Computed values

At the DFT (LDA) level, Zr2CuAs4 (space group P-4m2) shows a volume of 17.6 Å³ per atom.

According to r2SCAN+rVV10, La4Ru2Cl (space group #166) has an energy of formation of -0.77 eV per atom.

According to DFT (r2SCAN), Ba5Ta2O10 (space group #36) (remark: signs depend on the cell's orientation) has a second-harmonic coefficient (d32) of 1.51 pm/V, a second-harmonic coefficient (d31) of -1.34 pm/V and a second-harmonic coefficient (d33) of -0.18 pm/V.

At the vdW-DF-C09 level, a H(i)^0 center in YPt3Ni2 (space group #191) (36-atom cell, from the pure elements) (remark: doubtful: it includes the strain energy of another functional's geometry) shows a defect formation energy of 0.28 eV.

At the DFT (r2SCAN) level, PtScTaO6 (space group #102) (at 300 K) shows a lattice thermal conductivity within one 100 nm grain (a) of 8.1 W/(m K), a lattice thermal conductivity within one 100 nm grain (b) of 8.1 W/(m K) and a lattice thermal conductivity within one 100 nm grain (c) of 7.1 W/(m K).

According to r2SCAN+rVV10, magnesium bromide (MgBr2) (space group #166) has an electron mass (in the ab plane) of 0.28 m_e and an electron mass (along c) of 0.34 m_e.

According to HSE06 + SOC, the Ge/InxAl1−xAs (x = 0.25) heterojunction grown on Ge(110) (remark: this method failed a lab check: barrier for electrons) has an electron barrier from the first layer into the second of 0.014 eV.

According to HSE06 + SOC, Zn0.0625Mg0.9375Se/MgS0.5Se0.5 on InP(001) has an electron barrier from the first layer into the second of 0.140 eV, a hole barrier from the first layer into the second of 0.250 eV, a calculated first layer's gap of 3.398 eV and a calculated second layer's gap of 3.788 eV.

At the r2SCAN+rVV10 level, Tb4Sb3 (space group #220) shows a plasma frequency of 2.42 eV, a rms Fermi velocity of 2.58 ×10⁵ m/s and a resistivity times mean free path of 22.8 ×10⁻¹⁶ Ω m².

According to DFT (PBEsol), a N(i)^0 center in TaWCr2 (space group #123) (32-atom cell) has a density of states within about 0.4 eV of the Fermi level of 0.645 states/eV per atom.

At the r2SCAN+rVV10 level, P-3m1 CaMg2N2(0001) on F-43m GaN(111)A, fit 2 shows a work of separation of 2.56 J/m², a shortest distance across of 2.07 Å and an interface dipole of -1.41 eV.

According to r2SCAN+rVV10, Sr2Sn3Bi3 (space group #189) has an absorption of a small sphere in water (400 to 700 nm) of 8.2 μm²/μm³ and an absorption of a small sphere in water (700 to 1350 nm) of 3.0 μm²/μm³.

At the DFT (r2SCAN) level, 1212-type TlBa2YCu2O7 shows a gap slope with pressure of 1.6 meV/GPa, a calculated gap slope with log volume of -0.18 eV, a calculated least direct gap slope with log volume of -2.43 eV, a log moment slope with log volume of 0.12 and a hydrostatic bulk modulus of 111 GPa.

According to r2SCAN+rVV10 and r2SCAN, Hg(IO3)2 (space group P21) has an elastic constant (C44) of 22.4 GPa, an elastic constant (C55) of 16.8 GPa, an elastic constant (C66) of 26.7 GPa, an elastic constant (C15) of 2.8 GPa, an elastic constant (C25) of -2.0 GPa and an elastic constant (C35) of -5.5 GPa.

According to HSE06 + SOC, holes in SrLaAlS4 (space group #11) has a Seebeck coefficient at 300 K (doping 1e+18 per cm³) of 548 μV/K, a Seebeck coefficient at 300 K (doping 1e+19 per cm³) of 352 μV/K, a Seebeck coefficient at 300 K (doping 1e+20 per cm³) of 169 μV/K and a Seebeck coefficient at 300 K (doping 1e+21 per cm³) of 32 μV/K.

At the r2SCANh, of the electrons alone, at long wavelengths level, BaLu2O4 (space group #62) shows a birefringence of 0.028 and a refractive index of 1.979.

According to r2SCAN+rVV10, Cs3La3US8 (space group #166) has a site moments (U) of 1.89 μB.

According to DFT (r2SCAN), MgIn2GeO6 (space group #146) has a refractive indices for light polarised (across c) of 2.010 and a refractive indices for light polarised (along c) of 1.955.

According to r2SCAN+rVV10, chalcopyrite zinc tin arsenide (at 600 K) has a lattice thermal conductivity (a) of 7.7 W/(m K), a lattice thermal conductivity (b) of 7.7 W/(m K) and a lattice thermal conductivity (c) of 8.0 W/(m K).

At the G0W0 from r2SCAN level, K2Sb3S6 (space group C2/m) shows a narrowing of the bands at the Fermi level by G0W0 from r2SCAN of -4 %, an occupied bandwidth by G0W0 from r2SCAN of 1.16 eV and a quasiparticle weight Z at the Fermi level by G0W0 from r2SCAN of 0.616.

According to DFT (r2SCAN), Na2MgSnTe4 (space group #10) (remark: without LO-TO splitting) has a top optical phonon of 217 cm⁻¹.

According to r2SCAN shifted to the HSE06 gap, NiGeS (space group #29) has a refractive index at long wavelengths of 4.79, an electronic permittivity of 22.9, a refractive index at 589 nm of 5.63, a birefringence at long wavelengths of 0.030, a birefringence at 589 nm of 0.777 and an onset of direct absorption at 1 per μm of 0.88 eV.

At the DFT (r2SCAN) level, Y2SnGe (space group #11) shows a states at Fermi level with spin-orbit coupling of 0.45 per eV per atom.

At the hybrid DFT (HSE06) level, CrSiO2 (space group #13) shows a sizes of the largest moments within atomic spheres (Cr) of 2.42 μB.

According to r2SCAN+rVV10, SnGeSe2 (space group #26) has a binding energy of a hydrogen-like donor of 5.6 meV, an orbital radius of a hydrogen-like donor of 46.2 Å and a static permittivity that screens a point charge of 27.6.

At the DFT (r2SCAN) level, a (213)-oriented surface of PrPS4 (space group #142) (top layer S (out of PS), then 2 S (out of Pr2S2), S (out of 3 S), 2 S (out of 3 S), 2 Pr (out of Pr2S2), P (out of PS) and P3S3) (remark: 4f levels left out) shows a filled surface states above valence top of 0.26 eV and a tensile surface stress averaged over directions of -0.1 N/m.

At the r2SCAN+D4 level, gallium selenide (GaSe) (space group #225) shows a density of states within about 0.2 eV of the Fermi level of 0.400 states/eV per atom and a mean Fermi velocity of 9.975 10⁵ m/s.

According to DFT (r2SCAN), ZrPd5Sb (space group P4/mmm) (remark: metallic, and in good metals electrons carry most of the heat) has a bulk over shear modulus of 3.10, a longitudinal sound speed of 4.63 km/s, a transverse sound speed of 2.20 km/s, a mean sound speed of 2.47 km/s, a Debye temperature of 283 K and a minimum lattice thermal conductivity of 0.74 W/(m K).

At the DFT (r2SCAN) level, CsCl-type TmCd shows an interband ε2 (0.5 eV) of 3.4, an interband ε2 (0.75 eV) of 2.6, an interband ε2 (1 eV) of 14, an interband ε2 (1.25 eV) of 23, an interband ε2 (1.5 eV) of 22 and an interband ε2 (2 eV) of 16.

At the DFT (r2SCAN) level, Ba3Ta2O8 (space group #166) shows a net moment of 0.00 μB per atom.

At the r2SCAN+rVV10 level, C14H14Cl2CuN2 (space group P-1) shows a volume of 10.3 Å³ per atom.

At the r2SCAN+rVV10 level, Cu2TiF8 (space group #12) shows a volume of 11.8 Å³ per atom.